SrMnSbF [P4/nmm, no. 129], F 1s photoelectron line, reference: LiF, in space group 225 by r²SCAN -> core-level binding energy shift 3.67 eV, initial-state term of the binding energy shift ΔE_B 5.40 eV, final-state part of the XPS binding energy shift -1.73 eV